- tetragonal TiAlN2(001) [rock salt (100)]/tetragonal GeO2(100) stack: r²SCAN+rVV10 with HSE06 band edges (remark: this method failed a lab check: a barrier's change between two metals on one substrate) n-SBH 0.07 eV, p-SBH 3.68 eV
- MoB/CdSe(10-10): r²SCAN with HSE06 band edges (remark: this method failed its lab check) n-SBH -0.10 eV, p-SBH 1.52 eV
- Fm-3m HfN(100) on I4/mmm Sr4As2O(001): r²SCAN+rVV10 with HSE06 band edges (remark: this method failed a lab check: a barrier's change between two metals on one substrate) n-SBH -0.10 eV, p-SBH 1.85 eV
- Fm-3m Rh(110) on P-3m1 Cs2PtC2(10-10): r²SCAN+rVV10 with HSE06 band edges (remark: this method failed a lab check: a barrier's change between two metals on one substrate) n-SBH 1.48 eV, p-SBH 0.04 eV
- Fm-3m Ag(110) on F-43m ZnSe(110): r²SCAN+rVV10 with HSE06 band edges (remark: this method failed a lab check: a barrier's change between two metals on one substrate) n-SBH 1.03 eV, p-SBH 1.31 eV [observed: Ag on ZnSe: Schottky barrier for electrons 1.21 eV (300 K, n-type; average where reported values spread)]
- AuZn/Si(100): r²SCAN with HSE06 band edges (remark: this method failed its lab check) n-SBH 0.66 eV, p-SBH 0.46 eV
- Ru2Si/ZnSe(110): r²SCAN with HSE06 band edges (remark: this method failed a lab check: a barrier's change between two contacts on one III–V crystal; this method failed a lab check: a barrier's change between two nitrides or other such compounds on Si or Ge) n-SBH 0.908 eV, p-SBH 1.38 eV
- ScCu/InP(110): r²SCAN with HSE06 band edges (remark: this method failed its lab check) n-SBH 0.24 eV, p-SBH 1.10 eV
- hexagonal YSi2(11-20)/orthorhombic MgTe2O5(010) stack: r²SCAN+rVV10 with HSE06 band edges (remark: this method failed a lab check: a barrier's change between two metals on one substrate) n-SBH 0.87 eV, p-SBH 2.40 eV
- interface between a-Si0.8Ta0.2O2.1 and 4H-SiC: r²SCAN with hybrid band edges (remark: a learned potential made the glass; this method failed a lab check: barrier for electrons) conduction band offset (CBO, Si0.8Ta0.2O2.1 relative to 4H-SiC) 1.922 eV
- Pt(111)/BaF2(111) stack: r²SCAN+rVV10 with HSE06 band edges n-SBH 4.54 eV
- VPt/ZnO(000-1): r²SCAN with HSE06 band edges (remark: this method failed its lab check) n-SBH 0.56 eV, p-SBH 1.94 eV
- Rh(111)/Sr-ended SrZrO3(010) stack: r²SCAN+rVV10 with HSE06 band edges n-SBH 2.28 eV
- C54-TiSi2(010) on Si(001) with an fluorine interstitial at the interface, at a coverage of 1.35 × 10¹⁴ atoms cm⁻²: r²SCAN (remark: another sort of site lies lower; an idealized interface; this method failed its lab check) Schottky barrier height for electrons, φBn 0.19 eV, hole barrier height 0.59 eV
- cubic ScSe(100)/orthorhombic perovskite NaMgF3(010) stack: r²SCAN+rVV10 with HSE06 band edges (remark: this method failed a lab check: a barrier's change between two metals on one substrate) n-SBH 0.905 eV, p-SBH 8.70 eV
- monoclinic NbSb2(001)/tetragonal Zr3GeO8(001) stack: r²SCAN+rVV10 with HSE06 band edges (remark: this method failed a lab check: a barrier's change between two metals on one substrate) n-SBH 1.24 eV, p-SBH 4.48 eV